DFT results

| Crystal | Symmetry | Case | Theory | Remark | Result |
|---|---|---|---|---|---|
| Er₅Au₂Bi | I4/mcm, no. 140 | - | r²SCAN | 4f levels left out | energy above the hull (EAH) 12 meV per atom; density of states at the Fermi energy 0.78 per eV per atom; unrenormalised electronic heat capacity coefficient 14.80 mJ/(mol K²); density ρ 11.5 g/cm³; heat of formation with spin-orbit effects included -0.814 eV per atom |
| NbGeAs | I4mm, no. 107 | - | PBEsol+DMFT | - | Sommerfeld parameter γ 3.459 mJ/(mol K²) |
| Ca₃Ir | Pnma, no. 62 | - | r²SCAN | - | energy above the hull (EAH) 0.0 meV per atom; cohesive energy per atom 3.67 eV per atom; density of states at the Fermi energy 0.43 per eV per atom; unrenormalised electronic heat capacity coefficient 4.04 mJ/(mol K²); density ρ 4.51 g/cm³; heat of formation with spin-orbit effects included -0.301 eV per atom |
| Pu2Hf2O5S2 | I4/mmm | - | r²SCAN | - | energy above the hull (EAH) 9 meV per atom; cohesive energy per atom 6.84 eV per atom; density of states at the Fermi energy 0.06 per eV per atom; unrenormalised electronic heat capacity coefficient 1.6 mJ/(mol K²); density ρ 8.77 g/cm³; heat of formation with spin-orbit effects included -3.238 eV per atom |
| Pd₃Zn₄ | R-3m, no. 166 | - | r²SCAN | - | energy above the hull (EAH) 88 meV per atom; cohesive energy per atom 3.04 eV per atom; density of states at the Fermi energy 0.39 per eV per atom; unrenormalised electronic heat capacity coefficient 6.37 mJ/(mol K²); density ρ 9.08 g/cm³ |
| MoPt₂Cu | Pmmm, no. 47 | - | r²SCAN | - | energy above the hull (EAH) 66 meV per atom; cohesive energy per atom 5.46 eV per atom; density of states at the Fermi energy 0.55 per eV per atom; unrenormalised electronic heat capacity coefficient 5.16 mJ/(mol K²); density ρ 15.86 g/cm³; heat of formation with spin-orbit effects included -0.227 eV per atom |
| BaAl₂GeSi | P3m1, no. 156 | - | r²SCAN | - | energy above the hull (EAH) 23 meV per atom; cohesive energy per atom 3.96 eV per atom; density of states at the Fermi energy 0.09 per eV per atom; unrenormalised electronic heat capacity coefficient 1.10 mJ/(mol K²); density ρ 3.95 g/cm³ |
| NaNd(SO₄)₂ | P-1, no. 2 | - | r²SCAN | - | Cv(50 K) 43 J/(mol K); Cv(100 K) 101 J/(mol K); Cv(200 K) 161 J/(mol K); Cv(298 K) 198 J/(mol K); Cv(600 K) 258 J/(mol K); Cv(1000 K) 282 J/(mol K) |
| HfIrGa₅ | P4/mmm, no. 123 | - | r²SCAN | - | energy above the hull (EAH) 19 meV per atom; cohesive energy per atom 4.39 eV per atom; density of states at the Fermi energy 0.33 per eV per atom; unrenormalised electronic heat capacity coefficient 5.39 mJ/(mol K²); density ρ 10.13 g/cm³; heat of formation with spin-orbit effects included -0.432 eV per atom |
| ScNb2Mn3 | P4/mmm | at 4 GPa | PBEsol+DMFT | doubtful: the result may owe much to the strain of another method's geometry | Sommerfeld parameter γ 39.756 mJ/(mol K²) |
| HfTiVSi₆ | Cm, no. 8 | - | PBEsol+DMFT | - | Sommerfeld parameter γ 10.071 mJ/(mol K²) |
| Zr3RhGa3 | Cmcm | - | r²SCAN | - | energy above the hull (EAH) 70 meV per atom; cohesive energy per atom 5.16 eV per atom; density of states at the Fermi energy 0.77 per eV per atom; unrenormalised electronic heat capacity coefficient 12.67 mJ/(mol K²); density ρ 7.66 g/cm³ |